First-principles data

According to DFT-HSE06, MgBe$_2$Cl$_6$ (magnesium beryllium chloride) (Pbcn, No. 60) has a computed minimum vertical gap between the valence and conduction bands of 6.65 eV, a ρ$_{calc}$ of 2.15 g/cm3 and a decomposition energy (negative if stable) of 83 meV per atom. At the DFT-r2SCAN level, P$_2$SbZr$_5$ (I4/mcm, No. 140) shows a single-crystal elastic constant C11 of 259 GPa, a single-crystal elastic constant C12 of 71.3 GPa, a single-crystal elastic constant C13 of 84.4 GPa, a single-crystal elastic constant C33 of 236 GPa, a single-crystal elastic constant C44 of 87.3 GPa and a single-crystal elastic constant C66 of 83.0 GPa. According to r2SCAN+rVV10, Cs5CoO2Te (P4/mmm) has an atomic volume of 36.9 Å³ per atom. According to DFT-r2SCAN, intermetallic Y$_3$RuIr$_2$ (P$\bar{3}$m1, No. 164) has a resistivity–mean free path product along the worst axis of 12.8 ×10⁻¹⁶ Ω m². According to DFT-HSE06, Y2O2Te (I4/mmm) (-1% biaxial strain in the (110) plane) has a computed VBM–CBM gap of 1.67 eV. At the r2SCAN shifted to the HSE06 gap+SOC level, YbTaF$_7$ (ytterbium tantalum fluoride) (P2$_1$/m, No. 11) shows a n$_∞$ of 2.43, an ε$_∞$ of 5.92, an index of refraction n for 589 nm light of 0.00, an optical anisotropy Δn in the long-wavelength limit of 0.225, an optical anisotropy Δn (589 nm) of 0.000 and a direct optical absorption onset E$_{onset}$ at 1 μm⁻¹ of 1.37 eV. At the r2SCAN+SOC level, intermetallic MgMn$_2$Pt$_3$ (P4/mmm, No. 123) shows a magnetocrystalline anisotropy energy per unit volume of -0.61 MJ/m³ and a magneto-crystalline anisotropy energy E$_{MCA}$ of -0.17 meV per magnetic atom. According to DFT-r2SCAN, intermetallic YRh$_2$In (P4/mmm, No. 123) has an atomic volume of 17.9 Å³ per atom.